RbGe2VCl8 in P-1, triclinic by r2SCAN+U+rVV10 shifted to the HSE06 gap → n(589 nm) at 26° from c 1.95, principal refractive index at 589 nm (58° from b) 2.01, refractive index at 589 nm for light polarized at 28° to a 2.12
Ti2TaPt5 in Ibam, orthorhombic by DFT-r2SCAN → V_zz(Ti) 0.66 ×10²¹ V/m², asymmetry parameter of the electric field gradient at Ti 0.48, size of the Ti NMR quadrupolar coupling C_Q 3.97 MHz, max. NQR freq. (Ti) 0.830 MHz, V_zz(Ta) 13.3 ×10²¹ V/m²
BeCd2Te3 in Cmc21, orthorhombic, lattice parameters set to BeHg2Te3 values by DFT-PBEsol → theoretical minimum direct energy gap 1.393 eV
CrCoRh4Ga2 in P4/mmm by DFT-r2SCAN → interband ε_2 at 3 eV 18, interband ε_2 at 5 eV 6.6
SrIn2P2 in P63/mmc, hexagonal by HSE06 + spin-orbit coupling → thermoelectric power of the undoped crystal parallel to the a axis at 600 K -606 μV K⁻¹, thermoelectric power of the undoped crystal parallel to the a axis at 900 K -453 μV K⁻¹, intrinsic S_cc(600 K) 281 μV K⁻¹, intrinsic S_cc(900 K) 388 μV K⁻¹
PtS(110) (P42/mmc) on top of CsO(011) (Immm) by r2SCAN+rVV10 → work of separation per unit area 0.821 J/m², shortest nearest-neighbour distance across the interface 2.14 Å, interfacial dipole energy 4.02 eV
RbVO2(SO4)·3H2O in P21, monoclinic by DFT-HSE06 → theoretical E_g 4.69 eV
Sr2NiPuO6 in P21/c, monoclinic by r2SCAN+U → V_zz(Sr) -4.03 ×10²¹ V/m², asymmetry parameter of the electric field gradient at Sr 0.67, size of the Sr NMR quadrupolar coupling C_Q 29.7 MHz, max. NQR freq. (Sr) 4.76 MHz, V_zz(Ni) 0.24 ×10²¹ V/m², asymmetry parameter of the electric field gradient at Ni 0.37